NiV2O6 [C2/c] (at 300 K) was studied in r2SCAN+U, where its intragranular κ_lat along the a axis (grain size 100 nm) equals 2.4 W/m-K, its κ_L along b in a single 100 nm grain equals 2.4 W/m-K and its c-axis κ_ph within one 100 nm crystallite equals 4.0 W/m-K.